First-principles data

Q: What does r2SCAN+rVV10 give for Ge2WN4 (space group P63/mmc)?
A: The volume is 11 Å³ per atom.

Q: What does DFT-r2SCAN give for cubic Ti2CrIr (space group Fm-3m)?
A: The volume is 14 Å³ per atom.